{"formula": "CuMgScZn", "sg": "#216", "xc": "vdW-DF3-opt1", "unit-cell volume (Z = 4) [Å³]": 259.6, "volume per atom [Å³]": 16.22}